{"compound": "Rh2O3(II)-type aluminum oxide", "system": "V_Al defect, in the growth that favours it most", "method": "r2SCAN with HSE06 band edges", "energy of defect formation with the Fermi level at the gap centre [eV]": 1.32}
{"compound": "tetragonal Ti₂RuNiBi₂", "space_group": "I4̄2d", "method": "PBEsol", "average electron effective mass [m0]": 0.91}
{"compound": "tetragonal WIr₈", "space_group": "I4/mmm", "method": "r2SCAN", "CIELAB lightness": 87, "a*": -1, "CIE b*": 0.00, "C*ab": 1}
{"compound": "hexagonal Ba₇SiO₄(BO₃)₃Br", "space_group": "P6₃mc", "method": "r2SCAN + SOC", "hole-band spin splitting [meV]": 0.00, "spin splitting of the conduction band [meV]": 0.00}
{"compound": "orthorhombic Rh₂Ir", "space_group": "Immm", "method": "r2SCAN", "volume per atom [Å3/atom]": 14}
{"compound": "Zr₂.₂₅Rh₀.₇₅N₄", "space_group": "Pnma", "system": "randomly mixed alloy", "method": "r2SCAN", "enthalpy of formation [eV/atom]": -1.1}
{"compound": "amorphous Ga₄₀O₆₀", "system": "Fᵢ defect", "method": "HSE06", "remark": "this method failed its lab check; a learned potential made the glass", "site-to-site standard deviation of the ε(0/-1) transition level relative to the valence band maximum [eV]": 0.20}
{"compound": "P6₃/mmc Ti₂GaN (101̄0)/P6₃/mmc AgCoO₂ (101̄2) Schottky contact", "method": "r2SCAN+rVV10 with HSE06 band edges", "remark": "this method failed a lab check: a barrier's change between two metals on one substrate", "Schottky barrier to the conduction band [eV]": 1.33, "Schottky barrier to the valence band [eV]": 1.46}
{"compound": "Ba3CePu2O9", "space_group": "P-3m1", "method": "r2SCAN+U", "theoretical bandgap [eV]": 1.6}
{"compound": "tetragonal Sc₃Ag₂Ga", "space_group": "P4/mmm", "method": "r2SCAN", "enthalpy of formation [eV/atom]": -0.4}
{"compound": "monoclinic Cd₂Ge₂AsP₃", "space_group": "C2", "system": "Mn_Ge defect", "method": "r2SCAN, against HSE06's band edges", "donor level below the CBM [eV]": 1.15, "acceptor ionization energy ΔEA from the valence band edge [eV]": 0.33, "deepest defect transition level, from the nearer of the VBM and CBM [eV]": 0.47}
{"compound": "hexagonal CaRh₆Ge₄", "space_group": "P6̄m2", "method": "r2SCAN", "enthalpy of formation [eV/atom]": -0.7}
{"compound": "cubic hafnia", "system": "holes in the valence band", "method": "r2SCAN + SOC", "peak thermoelectric power factor per relaxation time at 300 K [×10¹⁰ W/(m K² s)]": 27, "peak thermoelectric power factor per relaxation time at 600 K [×10¹⁰ W/(m K² s)]": 78, "peak thermoelectric power factor per relaxation time at 900 K [×10¹⁰ W/(m K² s)]": 130}
{"compound": "Rb3KMg2Cl8", "space_group": "P-3m1", "method": "r2SCAN+rVV10 shifted to the HSE06 gap", "energy at which direct absorption first reaches 1 per micrometre [eV]": 6.28, "theoretical offset of the absorption onset above the band gap [eV]": 0.05, "energy at which direct absorption first reaches 10 per micrometre [eV]": 7.34, "coefficient of direct absorption for 589 nm light [per μm]": 0.00, "ideal solar cell efficiency for a 0.5 μm thick absorber with direct absorption only [%]": 0.0}
{"compound": "CdPb2I6", "space_group": "C2/m", "method": "r2SCAN+rVV10", "lowest optical phonon frequency at Γ (imaginary shown as negative) [cm-1]": 15.70}
{"compound": "hexagonal Mo₂GaB", "space_group": "P6₃/mmc", "method": "r2SCAN", "Drude plasma energy ħΩ_p [eV]": 4.13, "root mean square (RMS) electron velocity on the Fermi surface [×10⁵ m/s]": 4.23, "resistivity–mean free path product (ρλ) [×10⁻¹⁶ Ω m²]": 13.5, "minimum plasma frequency [eV]": 3.52, "maximum Drude plasma frequency [eV]": 4.40, "ρλ product along the best axis [×10⁻¹⁶ Ω m²]": 11.7}